wurtzite zinc(II) oxide, vacant Zn site adjacent to a Mg-for-Zn substitution; PBE0; transition level ε(+/0) measured from the VBM: 0.71 eV; transition level ε(0/-) measured from the VBM: 1.10 eV; transition level ε(-/2-) measured from the VBM: 1.46 eV
β-lead monoxide in Pbcm, No. 57, La-for-Pb substitution; r2SCAN+rVV10 with HSE06 band edges; transition level ε(+/0) measured from the VBM: 2.95 eV; transition level ε(+/0) measured down from the CBM: 0.01 eV
trigonal AgScP2Se6 in P-31c, No. 163, vacant Ag site; HSE06 (remark: From another starting structure this defect rearranged the whole cell, so a lower form exists, its energies are upper limits, and its levels may be wrong); transition level ε(0/-) measured from the VBM: 0.13 eV; transition level ε(0/-) measured down from the CBM: 2.26 eV
wurtzite aluminium nitride in P63mc, No. 186, Si-for-Al substitution adjacent to a S-for-N substitution; HSE06; transition level ε(2+/+) measured from the VBM: 4.19 eV; transition level ε(2+/+) measured down from the CBM: 1.41 eV; transition level ε(+/0) measured from the VBM: 4.31 eV; transition level ε(+/0) measured down from the CBM: 1.29 eV
O-Hf-Si-N glass (18.2 at.% Hf, 18.2 at.% Si and 18.2 at.% N, balance O), Os-for-Hf substitution, arithmetic mean over sites; HSE06 (remark: this method failed its lab check in oxides; a learned potential made the glass); transition level ε(2+/+) measured from the VBM: 1.13 eV; transition level ε(2+/+) measured down from the CBM: 3.26 eV; transition level ε(+/0) measured from the VBM: 1.88 eV; transition level ε(+/0) measured down from the CBM: 2.51 eV; transition level ε(0/-) measured from the VBM: 2.50 eV; transition level ε(0/-) measured down from the CBM: 1.89 eV
rhombohedral K4BeP2 (potassium beryllium phosphide) in R-3m, No. 166, Ba-for-K substitution, 6c (0, 0, 0.21); r2SCAN+rVV10 with HSE06 band edges (remark: further charges may be stable); transition level ε(+/0) measured from the VBM: 1.81 eV; transition level ε(+/0) measured down from the CBM: 0.08 eV
rhombohedral SmOF (samarium oxide fluoride) in R-3m, No. 166, S-for-F substitution; r2SCAN with HSE06 band edges (remark: further charges may be stable; 4f levels left out); transition level ε(3+/+) measured from the VBM: 1.49 eV; transition level ε(3+/+) measured down from the CBM: 4.75 eV; transition level ε(+/-) measured from the VBM: 2.33 eV; transition level ε(+/-) measured down from the CBM: 3.91 eV
Lu2SiO5 in P21/c, Mg on Lu's site, site 4e at 0.03 0.12 0.23; DD-RSH-CAM (remark: further charges may be stable); transition level ε(+/0) measured from the VBM: 1.52 eV; transition level ε(+/0) measured down from the CBM: 6.48 eV; transition level ε(0/-) measured from the VBM: 1.79 eV; transition level ε(0/-) measured down from the CBM: 6.21 eV